DFT results

Q: What does r2SCAN meta-GGA give for La₃IrGa₃Ge₂ (P6̄2m, hexagonal)?
A: The electrons per atom (filled shells, La 5d) is 2.2, the band centre from the Fermi level (filled shells, La 5d) is -2.66 eV, the electrons per atom (filled shells, La 4f) is 0.2, the band centre from the Fermi level (filled shells, La 4f) is -1.96 eV, the electrons per atom (filled shells, Ir 5d) is 7.9 and the band centre from the Fermi level (filled shells, Ir 5d) is -2.90 eV.

Task: estimate the r2SCAN meta-GGA result for Y₂Ga₃Si (Pmm2, orthorhombic).
Answer: electrons per atom (filled shells, Si 3p) 2.9 and band centre from the Fermi level (filled shells, Si 3p) -3.65 eV

Q: What does r2SCAN+rVV10 give for Te3SeO8 (P-1)?
A: The electrons per atom (filled shells, O 2p) is 4.9 and the band centre from the valence band top (filled shells, O 2p) is -3.17 eV.

Q: What does r2SCAN meta-GGA give for Pd4CuSb2 (P4/mmm)?
A: The electrons per atom (filled shells, Sb 5p) is 3.4 and the band centre from the Fermi level (filled shells, Sb 5p) is -4.34 eV.

Q: What does r2SCAN+rVV10 give for C₁₄H₁₄B₂CuN₂O₈S₄ (P1̄, triclinic)?
A: The electrons per atom (filled shells, S 3p) is 4.3 and the band centre from the valence band top (filled shells, S 3p) is -3.27 eV.

Task: estimate the r2SCAN+U result for NiV₂Te₂O₁₀ (P1̄, triclinic).
Answer: electrons per atom (filled shells, Ni 3d) 8.1, band centre from the valence band top (filled shells, Ni 3d) -2.68 eV, electrons per atom (filled shells, V 3d) 2.9, band centre from the valence band top (filled shells, V 3d) -3.76 eV, electrons per atom (filled shells, Te 5s) 1.4 and band centre from the valence band top (filled shells, Te 5s) -8.19 eV

Task: estimate the r2SCAN+rVV10 result for H₂TeCl₆ (C2/c, monoclinic).
Answer: electrons per atom (filled shells, H 1s) 0.4, band centre from the valence band top (filled shells, H 1s) -5.18 eV, electrons per atom (filled shells, Te 5s) 1.9, band centre from the valence band top (filled shells, Te 5s) -10.66 eV, electrons per atom (filled shells, Te 5p) 2.6 and electrons per atom (filled shells, Cl 3p) 5.3

Task: estimate the r2SCAN meta-GGA result for Rh₅IrIn₆ (P2/m, monoclinic).
Answer: electrons per atom (filled shells, In 5p) 2.0 and band centre from the Fermi level (filled shells, In 5p) -4.29 eV

Q: What does r2SCAN+rVV10 give for La₂SbN (P4/nmm, tetragonal)?
A: The electrons per atom (filled shells, La 5d) is 1.6, the band centre from the Fermi level (filled shells, La 5d) is -2.29 eV, the electrons per atom (filled shells, La 4f) is 0.2, the band centre from the Fermi level (filled shells, La 4f) is -1.70 eV, the electrons per atom (filled shells, Sb 5s) is 1.6 and the band centre from the Fermi level (filled shells, Sb 5s) is -8.36 eV.

Task: estimate the r2SCAN meta-GGA result for FeCo₅ (C2/m, monoclinic).
Answer: electrons per atom (filled shells, Fe 3d) 6.7, band centre from the Fermi level (filled shells, Fe 3d) -3.35 eV, electrons per atom (filled shells, Co 3d) 7.7 and band centre from the Fermi level (filled shells, Co 3d) -3.19 eV

Task: estimate the r2SCAN meta-GGA result for Bi₇Ta₃O₁₈ (P1, triclinic).
Answer: electrons per atom (filled shells, O 2p) 5.0 and band centre from the valence band top (filled shells, O 2p) -2.77 eV

Task: estimate the r2SCAN+rVV10 result for Sr6AsP2N (P21/c).
Answer: electrons per atom (filled shells, N 2p) 4.9 and band centre from the valence band top (filled shells, N 2p) -0.87 eV

Task: estimate the r2SCAN meta-GGA result for NaCaAlF₆·H₂O (C2/c, monoclinic).
Answer: electrons per atom (filled shells, Al 3p) 0.5, band centre from the valence band top (filled shells, Al 3p) -3.16 eV, electrons per atom (filled shells, O 2p) 5.0, band centre from the valence band top (filled shells, O 2p) -2.41 eV, electrons per atom (filled shells, H 1s) 0.3 and band centre from the valence band top (filled shells, H 1s) -5.56 eV

Q: What does r2SCAN+rVV10 give for Rb₂NaBP₂ (C2/m, monoclinic)?
A: The electrons per atom (filled shells, Rb 4p) is 6.0, the band centre from the valence band top (filled shells, Rb 4p) is -11.50 eV, the electrons per atom (filled shells, B 2p) is 2.5, the electrons per atom (filled shells, P 3p) is 4.2 and the band centre from the valence band top (filled shells, P 3p) is -1.72 eV.

Task: estimate the r2SCAN meta-GGA result for Ti₆Zn₅Ga (Cmmm, orthorhombic).
Answer: electrons per atom (filled shells, Ti 3d) 3.2, band centre from the Fermi level (filled shells, Ti 3d) -1.60 eV, electrons per atom (filled shells, Zn 3d) 9.9, band centre from the Fermi level (filled shells, Zn 3d) -7.54 eV, electrons per atom (filled shells, Ga 4s) 1.3 and band centre from the Fermi level (filled shells, Ga 4s) -7.12 eV

Q: What does r2SCAN meta-GGA give for NiPdPtAl (I4̄m2, tetragonal)?
A: The electrons per atom (filled shells, Al 3p) is 2.2 and the band centre from the Fermi level (filled shells, Al 3p) is -4.38 eV.

Q: What does r2SCAN meta-GGA give for Rb2NaAuF6 (I4/m)?
A: The electrons per atom (filled shells, Rb 4p) is 6.0, the band centre from the valence band top (filled shells, Rb 4p) is -8.03 eV, the electrons per atom (filled shells, Au 5d) is 8.6, the band centre from the valence band top (filled shells, Au 5d) is -3.56 eV, the electrons per atom (filled shells, F 2p) is 5.7 and the band centre from the valence band top (filled shells, F 2p) is -2.66 eV.

Q: What does r2SCAN meta-GGA give for Y2Fe3Ge5 (Ibam)?
A: The electrons per atom (filled shells, Ge 4p) is 2.9 and the band centre from the Fermi level (filled shells, Ge 4p) is -3.66 eV.

Q: What does r2SCAN meta-GGA give for Zr₂ZnAs (P2₁/m, monoclinic)?
A: The electrons per atom (filled shells, Zr 4d) is 3.4, the band centre from the Fermi level (filled shells, Zr 4d) is -1.94 eV, the electrons per atom (filled shells, Zn 3d) is 9.9, the band centre from the Fermi level (filled shells, Zn 3d) is -7.58 eV, the electrons per atom (filled shells, As 4s) is 1.5 and the band centre from the Fermi level (filled shells, As 4s) is -12.22 eV.

Q: What does r2SCAN meta-GGA give for Sc4RuRh3 (I4/mmm)?
A: The electrons per atom (filled shells, Sc 3d) is 1.8, the band centre from the Fermi level (filled shells, Sc 3d) is -2.30 eV, the electrons per atom (filled shells, Ru 4d) is 7.6, the band centre from the Fermi level (filled shells, Ru 4d) is -1.88 eV, the electrons per atom (filled shells, Rh 4d) is 8.4 and the band centre from the Fermi level (filled shells, Rh 4d) is -2.64 eV.

Q: What does r2SCAN meta-GGA give for NaSn₂ (C2/m, monoclinic)?
A: The electrons per atom (filled shells, Sn 5s) is 1.5, the band centre from the valence band top (filled shells, Sn 5s) is -7.16 eV, the electrons per atom (filled shells, Sn 5p) is 2.8 and the band centre from the valence band top (filled shells, Sn 5p) is -2.46 eV.

Task: estimate the r2SCAN meta-GGA result for CoRhPt (C2/m, monoclinic).
Answer: electrons per atom (filled shells, Co 3d) 7.6, band centre from the Fermi level (filled shells, Co 3d) -3.11 eV, electrons per atom (filled shells, Rh 4d) 8.3, band centre from the Fermi level (filled shells, Rh 4d) -2.78 eV, electrons per atom (filled shells, Pt 5d) 9.0 and band centre from the Fermi level (filled shells, Pt 5d) -3.62 eV

Q: What does r2SCAN+rVV10 give for SrGeSe₃ (C2/m, monoclinic)?
A: The electrons per atom (filled shells, Ge 4s) is 1.3, the band centre from the valence band top (filled shells, Ge 4s) is -9.56 eV, the electrons per atom (filled shells, Ge 4p) is 2.3, the electrons per atom (filled shells, Se 4p) is 4.7 and the band centre from the valence band top (filled shells, Se 4p) is -2.07 eV.

Q: What does r2SCAN+rVV10 give for GdScH₂Cl₄ (P6̄m2, hexagonal)?
A: The electrons per atom (filled shells, Cl 3p) is 5.4 and the band centre from the valence band top (filled shells, Cl 3p) is -2.61 eV.